| Formula | Symmetry | Theory | Smallest iron–iron separation d_min [Å] | Distance between the nearest iron and iridium atoms [Å] | Distance between the nearest iron and silicon atoms [Å] |
|---|---|---|---|---|---|
| cubic Fe2IrSi | F-43m | r2SCAN | 2.51 | 2.51 | 2.51 |